DFT results

orthorhombic NiGe was studied in r2SCAN, where its λep equals 0.22, its percentage of the electron-phonon coupling constant λ from the three lowest branches equals 24 %, its SC transition temperature (Tc) equals 0.00 K, its Tc^aniso equals 0.00 K, its electronic specific heat coefficient γ including electron-phonon enhancement equals 1.6 mJ/(K² mol of formula units) and its spin-summed Fermi-level DOS equals 0.28 per eV per atom. D011 NiAl₃ was studied in r2SCAN, where its λep equals 0.32, its percentage of the electron-phonon coupling constant λ from the three lowest branches equals 14 %, its SC transition temperature (Tc) equals 0.00 K, its Tc^aniso equals 0.00 K, its electronic specific heat coefficient γ including electron-phonon enhancement equals 3.4 mJ/(K² mol of formula units) and its spin-summed Fermi-level DOS equals 0.27 per eV per atom.